Simulation summary

r2SCAN run on monoclinic LiZr2S4 (space group P2/m) finished: conventional cell volume = 142.6 Å³, number of atoms in the cell = 7
r2SCAN run on trigonal Pt3Ga5Ge (space group P3m1) finished: conventional cell volume (Z = 1) = 157.9 Å³